DFT results

1. Ag3Al6Au5 [Amm2], 2.5 GPa: r2SCAN longest Al–neighbour distance in the first coordination sphere 3.421 Å, volumetric change -2.049 %
2. Al2GaN4Y [Pmm2], uniaxially strained by +1.2% along [010]: r2SCAN longest Al–neighbour distance in the first coordination sphere 1.957 Å, average lateral strain -0.527 %